Computed values

formula	symmetry	case	method	Ru Mössbauer isomer shift with respect to ruthenium metal [mm/s]	Ru quadrupole coupling constant [mm/s]	EFG Vzz (Ru) [×10²¹ V/m²]	asymmetry parameter of the electric field gradient at Ru
CsPdRu2O8	#12	Mössbauer signal from 99Ru nuclei	DFT (r2SCAN)	0.46	0.44	5.66	0.65
Y5Mg4Ru4	#87	Mössbauer signal from 99Ru nuclei	DFT (r2SCAN)	-0.03	-0.08	-1.03	0.87